First-principles data

With r2SCAN, we obtain for RhIr (space group R-3m) a volume of 13.9 Å³ per atom.
Calculations on Ni3InN (space group Pm-3m) with PBEsol yield a density of states within about 0.2 eV of the Fermi level of 0.396 states/eV per atom, a shear modulus (Hill average) of 73.69 GPa, a Young's modulus (Hill average) of 198.0 GPa, an elastic constant C11 of 332.3 GPa, an elastic constant C12 of 149.4 GPa and an elastic constant C44 of 63.76 GPa.